Within MACE-MPA-0 (machine-learned potential), LaPdPtGe2 (C2, #5) (remark: doubtful: it relaxed to a cell whose proportions differ from the given one's by over 8%) is found to have a unit cell volume (30 atoms) of 591.0 Å³.
Within MS1, half-Heusler MgPtSb (F-43m, #216) is found to have a unit cell volume of 246.7 Å³, a number of atoms in the cell of 12 and a volume per atom of 20.56 Å³.